Ta3Cr2Ru [P4/mmm] by r²SCAN => magnetic moment on the chromium atom 0.71 μB